First-principles data

SnSi$_{2}$ [C2/m]
functional: r2SCAN meta-GGA
cell volume V (12 atoms): 293.6 Å³
volume per atom: 24.47 Å³

OsZn$_{2}$H$_{6}$ [R$\bar{3}$]
functional: r2SCAN meta-GGA
cell volume (hexagonal axes, Z = 3): 256.2 Å³

AgAlS2 [P63/mmc]
functional: r2SCAN+D3(BJ)-ATM
conventional cell volume: 155.2 Å³
number of formula units Z: 2
volume per atom: 19.40 Å³

Hf$_{5}$CrN$_{6}$ [C2/m]
functional: r2SCAN meta-GGA
remark: not the ground state
unit cell volume: 269.1 Å³
number of atoms in the cell: 24

HfZr$_{3}$NbN$_{5}$ [I4mm]
functional: GGA-PBEsol
cell volume V (Z = 2): 229.2 Å³
volume per atom: 11.46 Å³

BCT-ZnO
functional: SevenNet-l3i5+D3(BJ) (machine-learned potential)
volume of the conventional unit cell: 101.7 Å³
number of formula units Z: 4
volume per atom: 12.71 Å³

Nb$_{4}$MoNi [P4/mmm]
functional: SOGGA
conventional cell volume (6 atoms): 95.00 Å³

α′-CoFe
functional: GGA-PBEsol
unit cell volume (Z = 1): 21.92 Å³